DFT results

With r²SCAN, we obtain for Ag2IrCl2F4 in P-1 a Curie Weiss temperature of 1.3 K.